DFT results

We ran DFT-PBE on Lu3NiOs5 in P-3m1 and found that its unit cell volume is 309.1 Å³ and its number of atoms in the cell is 18.